Simulation summary

When hexagonal Zr3C2Sb (P63/mmc) is calculated with DFT-r2SCAN, the E_above_hull is 0.0 meV per atom, the cohesive energy is 6.76 eV per atom, the D(E_F) is 0.36 per eV per atom, the bare Sommerfeld coefficient is 5.10 mJ/(mol K²), the density ρ is 7.11 g cm⁻³ and the formation energy with SOC is -0.953 eV per atom.

When orthorhombic intermetallic Au3GaBi2 (Imm2) is calculated with DFT-r2SCAN, the E_above_hull is 68 meV per atom, the cohesive energy is 2.96 eV per atom, the D(E_F) is 0.38 per eV per atom, the bare Sommerfeld coefficient is 5.46 mJ/(mol K²), the density ρ is 13.36 g cm⁻³ and the formation energy with SOC is 0.015 eV per atom.

We ran DFT-r2SCAN on kappa-phase V4Hf9S and found that its E_above_hull is 24 meV per atom, its cohesive energy is 5.86 eV per atom, its D(E_F) is 0.99 per eV per atom, its bare Sommerfeld coefficient is 32.6 mJ/(mol K²), its density ρ is 11.51 g cm⁻³ and its formation energy with SOC is -0.232 eV per atom.

When hexagonal intermetallic HoPt2In (P63/mmc) is calculated with DFT-r2SCAN (remark: 4f levels left out), the E_above_hull is 0.0 meV per atom, the D(E_F) is 0.54 per eV per atom, the bare Sommerfeld coefficient is 5.12 mJ/(mol K²), the density ρ is 13.95 g cm⁻³ and the formation energy with SOC is -1.074 eV per atom.

When Ca2ZnPb (Fm-3m) is calculated with DFT-r2SCAN, the E_above_hull is 57 meV per atom, the cohesive energy is 2.63 eV per atom, the D(E_F) is 0.12 per eV per atom, the bare Sommerfeld coefficient is 1.16 mJ/(mol K²), the density ρ is 5.38 g cm⁻³ and the formation energy with SOC is -0.533 eV per atom.

We ran DFT-r2SCAN on tetragonal TiTa2Si2 (titanium tantalum silicide) (P4/mbm) and found that its E_above_hull is 5 meV per atom, its cohesive energy is 6.71 eV per atom, its D(E_F) is 0.23 per eV per atom, its bare Sommerfeld coefficient is 2.75 mJ/(mol K²), its density ρ is 10.09 g cm⁻³ and its formation energy with SOC is -0.725 eV per atom.

When rhombohedral KMg3C4O12 (R32) is calculated with DFT-r2SCAN, the E_above_hull is 50 meV per atom, the cohesive energy is 5.53 eV per atom, the D(E_F) is 0.35 per eV per atom, the bare Sommerfeld coefficient is 16.4 mJ/(mol K²) and the density ρ is 2.73 g cm⁻³.

When tetragonal ScMg2Ge (scandium magnesium germanide) (P4/mmm) is calculated with DFT-r2SCAN, the E_above_hull is 102 meV per atom, the cohesive energy is 3.21 eV per atom, the D(E_F) is 0.34 per eV per atom, the bare Sommerfeld coefficient is 3.24 mJ/(mol K²) and the density ρ is 3.56 g cm⁻³.